At the hybrid DFT (HSE06) level, FrRbSO4 in P3m1 shows a calculated least direct gap of 6.43 eV, a calculated band gap with spin-orbit coupling of 6.34 eV and a calculated least direct gap with spin-orbit coupling of 6.39 eV.